Formula; Symmetry; Case; Theory; Remark; Result; measured
amorphous Co4Ta; -; -; DFT-r2SCAN; a learned potential made the glass; "material density 11.332 g cm⁻³; ΔE_f 0.061 eV per atom"; -
amorphous Ta12.6Ga12.3Ti8.3O66.7; -; -; r2SCAN+rVV10; a learned potential made the glass; "material density 5.960 g cm⁻³; elastic modulus 91.698 GPa; mean cation coordination number 5.161; bond length averaged over all bonds 1.928 Å; ΔE_f -2.762 eV per atom"; -
orthorhombic W2O5; Cmmm, no. 65; -; DFT-r2SCAN; -; "D_calc 8.06 g cm⁻³; formation energy ΔE_cp relative to the most competing phases 68 meV atom⁻¹; E_coh per atom 6.49 eV per atom; N(E_F) 0.16 per eV per atom"; -
monoclinic Sc5Ge2; C2/c, no. 15; -; DFT-r2SCAN; -; D_calc 4.03 g cm⁻³; -
triclinic Y8Sc7SbO24; P1, no. 1; no spin; r2SCAN0; -; D_calc 5.13 g cm⁻³; -
tetragonal Co3AgAu3; I4mm, no. 107; -; DFT-PBEsol; -; "D_calc 14.63 g cm⁻³; mean nearest-neighbor separation 2.590 Å; unit-cell edge length a 2.796 Å; lattice parameter c 25.42 Å; average of the 12 shortest interatomic distances from the Au site 2.826 Å"; -
AuSc4N3; P63/mmc; -; DFT-r2SCAN; -; D_calc 6.42 g cm⁻³; -
TiTaGaC; P-3m1; -; DFT-r2SCAN; -; "D_calc 9.256 g cm⁻³; mean nearest-neighbor separation 2.308 Å; unit-cell edge length a 3.089 Å; lattice parameter c 13.48 Å; average of the 3 shortest interatomic distances from the Ti site 2.118 Å"; -
orthorhombic Cu2InSe2S; Cmc21, no. 36; -; DFT-r2SCAN; -; "D_calc 5.46 g cm⁻³; formation energy ΔE_cp relative to the most competing phases 12 meV atom⁻¹; E_coh per atom 3.50 eV per atom; N(E_F) 0.47 per eV per atom"; -
orthorhombic Fe2Te; Cmcm, no. 63; -; rVV10; -; "D_calc 7.302 g cm⁻³; mean nearest-neighbor separation 2.422 Å; unit-cell edge length a 3.599 Å; unit-cell parameter b 16.62 Å; lattice parameter c 3.639 Å; average of the 10 shortest interatomic distances from the Fe site 2.482 Å"; -
Ca2NiTeO6; P21/c; -; DFT-r2SCAN; -; "D_calc 5.20 g cm⁻³; formation energy ΔE_cp relative to the most competing phases -12 meV atom⁻¹; E_coh per atom 4.96 eV per atom"; -
monoclinic BiV2SbO8; C2, no. 5; -; DFT-r2SCAN; -; "D_calc 6.00 g cm⁻³; formation energy ΔE_cp relative to the most competing phases 31 meV atom⁻¹; E_coh per atom 5.14 eV per atom"; -
monoclinic CuTa2O6; P21/c, no. 14; -; DFT-r2SCAN; -; "D_calc 8.43 g cm⁻³; formation energy ΔE_cp relative to the most competing phases 27 meV atom⁻¹; E_coh per atom 6.64 eV per atom"; -
cubic CoP2; Pa-3, no. 205; -; DFT-r2SCAN; -; "D_calc 5.072 g cm⁻³; mean nearest-neighbor separation 2.205 Å; unit-cell edge length a 5.409 Å; average of the 6 shortest interatomic distances from the Co site 2.258 Å"; CoP2 (monoclinic, P21/c): density = 5.08 g/cm³ (300 K)
Sc3Nb2C4; R-3m; -; DFT-r2SCAN; -; "D_calc 5.11 g cm⁻³; formation energy ΔE_cp relative to the most competing phases 4 meV atom⁻¹; E_coh per atom 6.89 eV per atom; N(E_F) 0.16 per eV per atom"; -
amorphous Zr54Hf38Lu8 oxide; -; -; r2SCAN+rVV10; a learned potential made the glass; material density 7.36 g cm⁻³; -
tetragonal Ba2Pt3AuSn4; P-4m2, no. 115; -; DFT-r2SCAN; -; D_calc 10.3 g cm⁻³; -
PbFCl-type PrOCl; P4/nmm, no. 129; -; r2SCAN+rVV10; -; "D_calc 5.66 g cm⁻³; formation energy ΔE_cp relative to the most competing phases -210 meV atom⁻¹"; -
Li2CoNi6Ga3; P-3m1; -; DFT-r2SCAN; -; "D_calc 7.77 g cm⁻³; formation energy ΔE_cp relative to the most competing phases 23 meV atom⁻¹; E_coh per atom 3.96 eV per atom; N(E_F) 0.40 per eV per atom"; -
cubic PtGe2; Fm-3m, no. 225; -; DFT-r2SCAN; -; "D_calc 10.37 g cm⁻³; E_coh per atom 4.74 eV per atom; N(E_F) 0.367 per eV per atom"; -
triclinic BaCrHfO6; P-1, no. 2; -; DFT-r2SCAN; -; "D_calc 6.07 g cm⁻³; formation energy ΔE_cp relative to the most competing phases 64 meV atom⁻¹"; -
amorphous AsSe (atomic ratio As:Se = 26:74); -; -; r2SCAN+rVV10; a learned potential made the glass; material density 4.36 g cm⁻³; -
Ag9Au17Bi; Imm2; -; DFT-r2SCAN; -; "D_calc 15.59 g cm⁻³; formation energy ΔE_cp relative to the most competing phases 30 meV atom⁻¹; E_coh per atom 3.23 eV per atom; N(E_F) 0.25 per eV per atom"; -
trigonal BiInTeO6; P-31c, no. 163; -; DFT-r2SCAN; -; "D_calc 7.32 g cm⁻³; formation energy ΔE_cp relative to the most competing phases 22 meV atom⁻¹; E_coh per atom 4.07 eV per atom"; -